Calculated properties

| Compound | Space group | Theory | Result |
|---|---|---|---|
| Ca2MgNAs | P4/mmm | PBEsol | volume of the unit cell (Z = 1) 94.37 Å³ |
| lead-tin yellow type I (Pb₂SnO₄) | P4₂/mbc, tetragonal | r2SCAN | volume of the unit cell 493.4 Å³; number of formula units Z 4 |
| LiMgRh₂Zn₂ | P1, triclinic | PBEsol | volume of the unit cell 164.1 Å³; number of formula units Z 2 |
| CuSbS | Pmn2₁, orthorhombic | r2SCAN | volume of the unit cell (Z = 2) 117.9 Å³; volume per atom 19.65 Å³ |